Computed values

Q: What does r2SCAN+rVV10 give for Sc3Hf2TaRu6 (space group Cmmm)?
A: The unit cell volume is 389.6 Å³ and the number of formula units Z is 2.

Q: What does r2SCAN+U give for Am1 O5 Si1 Ti1 (space group Cc)?
A: The unit cell volume is 389.1 Å³ and the number of formula units Z is 4.

Task: estimate the PET-OMAD-S (machine-learned potential) result for rhombohedral elemental bismuth.
Answer: unit cell volume (hexagonal axes) 206.4 Å³ and number of atoms in the cell 6

Task: estimate the DFT (PBEsol) result for Co1 Fe3 (space group Pmma).
Answer: unit cell volume 87.77 Å³, number of atoms in the cell 8 and volume per atom 10.97 Å³

Q: What does DFT (PBE) give for Ti3Re3BeSi2 (space group P-62m)?
A: The unit cell volume (Z = 1) is 125.4 Å³.

Q: What does DFT (PBEsol) give for Co1 Cs2 F6 Li1 (space group P-3m1)?
A: The unit cell volume is 165.4 Å³ and the number of atoms in the cell is 10.

Q: What does MACE-MPA-0 (machine-learned potential) give for Cu3 Sr1 (space group R-3m)?
A: The unit cell volume (hexagonal axes, 12 atoms) is 244.5 Å³ and the volume per atom is 20.37 Å³.

Task: estimate the r2SCAN meta-GGA result for Au1 Cu1 Ru4 Sc6 (space group I4/mmm).
Answer: unit cell volume (24 atoms) 407.9 Å³

Q: What does r2SCAN meta-GGA give for ZrAgIn2 (space group P4/mmm)?
A: The unit cell volume (4 atoms) is 83.08 Å³.

Task: estimate the DFT (PBEsol) result for zinc germanium dinitride (ZnGeN2) (space group R3m).
Answer: unit cell volume (hexagonal axes, 12 atoms) 138.3 Å³

Task: estimate the DFT (PBEsol) result for lithium nitride hydride (Li4NH) (space group I41/a).
Answer: unit cell volume (Z = 4) 227.3 Å³

Task: estimate the MACE-MPA-0 (machine-learned potential) result for Al5 Co3 Ge1 Ru3 (space group Cmm2).
Answer: unit cell volume (Z = 2) 304.3 Å³ and volume per atom 12.68 Å³

Q: What does r2SCAN meta-GGA give for BaAl2Si2O8 (space group P-3)?
A: The unit cell volume (13 atoms) is 190.2 Å³.

Task: estimate the PET-OMat-S (machine-learned potential) result for In3 P1 Sb2 (space group P3m1).
Answer: unit cell volume (6 atoms) 198.5 Å³

Task: estimate the SevenNet-l3i5 (machine-learned potential) result for Ba2 O6 Sn1 Zr1 (space group P4/mmm).
Answer: unit cell volume 150.2 Å³ and number of formula units Z 1

Task: estimate the r2SCAN+U+rVV10 result for B2 Co1 F1 N1 O6 (space group R3).
Answer: unit cell volume (hexagonal axes, 33 atoms) 349.5 Å³ and volume per atom 10.59 Å³